According to PBE0, Ge1 Li2 O4 Sn1 in Cm, monoclinic has a calculated smallest direct gap of 4.615 eV.